{"compound": "BaCuScTeSe₂", "space_group": "Cmcm, No. 63", "method": "r2SCAN with spin–orbit coupling", "remark": "The undoped crystal's own electrons and holes change the coefficient by 10 μV/K or more up to 10¹⁸ per cm³ at 600 K and up to 10¹⁹ at 900 K, and the second set's often at heavier doping and lower temperature too. Those values hang on the gap, and on giving electrons and holes the same relaxation time. r2SCAN usually makes a gap too narrow. HSE06 gives these bands a gap of 0.93 eV", "c-axis electrical conductivity per relaxation time σ/τ of the undoped material at 300 K [×10¹⁸ per Ω m s]": 8.7e-05, "c-axis electrical conductivity per relaxation time σ/τ of the undoped material at 600 K [×10¹⁸ per Ω m s]": 0.030, "c-axis electrical conductivity per relaxation time σ/τ of the undoped material at 900 K [×10¹⁸ per Ω m s]": 0.27}